crystal	symmetry	theory	result
Ca₂Cu₄GeAs₃	#115	BEEF-vdW	volume of the unit cell 183.7 Å³; number of atoms in the cell 10
ThMg₂Si₂	#123	DFT (r2SCAN)	volume of the unit cell 103.5 Å³; number of formula units Z 1; volume per atom 20.69 Å³